First-principles data

crystal & space group & system & method & remark & result \\
\hline
NaYSe$_2$O$_6$ & Pna2$_1$, #33 & - & Boltzmann equation in r2SCAN & - & fraction of the phonon thermal conductivity carried by interband tunneling at 300 K (r2SCAN BTE) 34.13 %; κ$_L$,max/κ$_L$,min at 300 K (r2SCAN, BTE) 1.69; lattice thermal conductivity along the least conductive direction at 300 K (r2SCAN) 1.00 W/(m K); mean relative phonon linewidth at 300 K (BTE, r2SCAN) 3.89 %; directionally averaged lattice thermal conductivity κ$_L$ at 300 K from the r2SCAN phonon BTE 1.24 W/(m K) \\
neodymium ruthenium silicide NdRuSi$_2$ & P2$_1$/m, #11 & - & r2SCAN & - & theoretical density 6.77 g/cm³; decomposition energy (negative if stable) -32 meV per atom; DOS at the Fermi level 0.39 per eV per atom \\
lanthanum niobium silicide LaNbSi$_3$ & I4mm, #107 & - & linear response in r2SCAN & - & λ$_e$-ph 1.29 \\
copper tantalum vanadium sulfide Cu$_6$TaVS$_8$ & P$\bar{4}$m2, #115 & - & r2SCAN + spin-orbit coupling & The undoped crystal's own electrons and holes change the coefficient by 10 μV/K or more up to 10¹⁸ per cm³ at 900 K, and the second set's often at heavier doping and lower temperature too. Those values hang on the gap, and on giving electrons and holes the same relaxation time. r2SCAN usually makes a gap too narrow. HSE06 gives these bands a gap of 2.14 eV & undoped Seebeck coefficient at 600 K 666 μV K⁻¹; undoped Seebeck coefficient at 900 K 554 μV K⁻¹ \\
C9H14O6 & P21 & - & r2SCAN+rVV10 & - & enthalpy of formation -0.5 eV per atom \\
Cd3Mg2Te5 & R3m & +2.4% biaxial strain in the (0001) plane, other dimensions held & r2SCAN & - & effective mass of electrons 0.13 mₑ \\
lanthanum palladium scandium selenide LaPdScSe$_3$ & P2$_1$/m, #11 & - & HSE06 & - & calculated direct gap E$_g$^dir 0.33 eV; bandgap calculated with spin–orbit coupling (SOC) 0.21 eV; calculated SOC-corrected minimum direct gap 0.33 eV \\
Si$_5$Se$_5$S & Cm, #8 & - & PET-OMAD-S (machine-learned potential) & without LO-TO splitting & top zone-centre optical mode 348 1/cm \\